First-principles data

Q: What does r2SCAN meta-GGA give for TiNb3Mn4 (No. 123)?
A: The unscreened plasma energy of the conduction electrons is 5.10 eV, the lowest of the three principal unscreened plasma energies is 4.87 eV, the ħω of the lowest plasmon is 11.07 eV, the solar absorptivity of the opaque material is 40 %, the daylight transmittance of a 10 nm film is 8 % and the bandwidth of hyperbolic dispersion is 0.00 eV.

Task: estimate the r²SCAN with HSE06 band edges result for the S vacancy in Mg6SeS5 (No. 12) (Wyckoff position 4g (0, 0.33, 0)) (remark: further charges may be stable).
Answer: (2+/+) thermodynamic transition level above the valence band edge 2.29 eV, (2+/+) thermodynamic transition level below the conduction band edge 1.25 eV, (+/0) thermodynamic transition level above the valence band edge 2.63 eV and (+/0) thermodynamic transition level below the conduction band edge 0.90 eV

Q: What does r2SCAN meta-GGA give for Sc6PtSe2 (No. 189)?
A: The DOS at E_F with SOC is 0.93 per eV per atom.

Q: What does r²SCAN shifted to the HSE06 gap give for Li2PbSnSeS3 (No. 8)?
A: The direct-transition absorption onset at α = 1 × 10⁴ cm⁻¹ is 2.94 eV, the calculated blueshift of the absorption onset from the bandgap is 0.21 eV, the direct-transition absorption onset at α = 10 × 10⁴ cm⁻¹ is 3.09 eV, the coefficient of direct absorption for 589 nm light is 0.00 per μm and the ideal solar conversion efficiency of a 0.5 micron thick PV cell without phonon-assisted absorption is 4.9 %.

Q: What does r2SCAN meta-GGA give for Zr6SnSb (No. 38)?
A: The unscreened plasma energy of the conduction electrons is 2.83 eV, the lowest of the three principal unscreened plasma energies is 2.38 eV, the ħω of the lowest plasmon is 16.60 eV, the solar absorptivity of the opaque material is 43 %, the daylight transmittance of a 10 nm film is 22 % and the bandwidth of hyperbolic dispersion is 0.00 eV.

Q: What does r²SCAN+rVV10 give for CuPd2Te6 (No. 162)?
A: The product of resistivity and electron mean free path along the least favourable axis is 13.6 ×10⁻¹⁶ Ω m².

Q: What does r2SCAN meta-GGA give for La3Cu2Al7 (No. 166)?
A: The product of resistivity and electron mean free path along the least favourable axis is 26.2 ×10⁻¹⁶ Ω m².

Task: estimate the r2SCAN meta-GGA result for VFe3B4 (No. 115).
Answer: incompressibility 239 GPa

Q: What does r2SCAN meta-GGA give for CaCoGe3 (No. 107)?
A: The ΔH_f is -0.35 eV per atom.

Task: estimate the PBEsol+D3(BJ) result for RbMgBiCl6 (No. 149) (remark: doubtful: it relaxed to a cell whose proportions differ from the given one's by over 8%).
Answer: calculated electronic band gap 3.85 eV

Q: What does rev-vdW-DF2 give for the (001) facet of Ag8Al3 (No. 12) (10.1-Å-thick slab) (remark: doubtful: it includes the strain energy of another functional's geometry)?
A: The surface energy per unit area is 1.26 J/m^2.

Task: estimate the r2SCAN meta-GGA result for Sr2PdGa2 (No. 12).
Answer: elastic tensor component C44 18.5 GPa, elastic tensor component C55 23.5 GPa, elastic tensor component C66 16.3 GPa, elastic tensor component C15 0.6 GPa, elastic tensor component C25 7.0 GPa and elastic tensor component C35 -3.7 GPa

Task: estimate the r2SCAN meta-GGA result for Pt6Cu2In (No. 136).
Answer: product of resistivity and electron mean free path along the least favourable axis 16.8 ×10⁻¹⁶ Ω m²

Q: What does r2SCAN meta-GGA give for the (111) surface of Heusler Co2NbAl (Fm-3m) (ending in half a plane of Al over Co)?
A: The directionally averaged tensile surface stress is 1.6 N/m.

Task: estimate the r2SCAN meta-GGA result for Li4Ga (No. 166).
Answer: unscreened plasma energy of the conduction electrons 4.92 eV, lowest of the three principal unscreened plasma energies 3.37 eV, ħω of the lowest plasmon 10.83 eV, localised surface plasmon Q factor (−ε_1/ε_2) for 633 nm light 2.1, solar absorptivity of the opaque material 29 % and daylight transmittance of a 10 nm film 56 %

Task: estimate the r2SCAN meta-GGA result for VSnO4 (No. 65).
Answer: magnetic moment 0.17 μB/atom

Q: What does M11 give for AlAs (No. 136)?
A: The calculated minimum direct band gap is 6.546 eV.
Experimentally, AlAs (cubic, F-43m) has a smallest direct gap of 2.95 eV.

Task: estimate the r²SCAN+U+rVV10 result for Rb3AgMn2Br8 (No. 164).
Answer: ΔH_f -1.42 eV per atom

Task: estimate the r2SCAN meta-GGA result for CeHfTaO6 (No. 149) (temperature: 300).
Answer: Γ_4ph/Γ_total of heat-carrying phonons at room temperature (r2SCAN, BTE) 5.1 % and phonon mean free path at 50% cumulative lattice thermal conductivity at room temperature (BTE, r2SCAN) 28.3 nm

Q: What does r2SCAN meta-GGA give for Ti4AlC2P (No. 187)?
A: The real permittivity ε′ at 633 nm is 4.7 and the imaginary part of the dielectric function at 633 nm is 18.

Task: estimate the r²SCAN+rVV10 result for Ba4HfS6 (R-3c).
Answer: averaged Ba self-IFC 76 N/m, averaged Hf self-IFC 173 N/m and averaged S self-IFC 91 N/m

Q: What does MACE-MPA-0 (machine-learned potential) give for Ca4AuSnN2 (Amm2)?
A: The V/N is 21.1 Å³ per atom.

Q: What does r2SCAN meta-GGA give for HfGeS4 (I41/a)?
A: The ΔH_f is -0.94 eV per atom.

Task: estimate the HSE06 hybrid DFT result for interstitial H in Sr2GaGeN (P21/m) (remark: further charges may be stable).
Answer: (+/−) thermodynamic transition level above the valence band edge 0.47 eV and (+/−) thermodynamic transition level below the conduction band edge 0.03 eV

Q: What does r2SCAN meta-GGA give for Sr6Zn5Al (No. 65)?
A: The absorptive part of the interband relative permittivity at 3 eV is 4.0 and the absorptive part of the interband relative permittivity at 5 eV is 4.6.

Task: estimate the r2SCAN meta-GGA result for the (111) surface of MnFeB (Cmcm).
Answer: surface energy per unit area 2.24 J/m^2

Task: estimate the BEEF-vdW result for CdZn4O5 (No. 71).
Answer: calculated electronic band gap 0.54 eV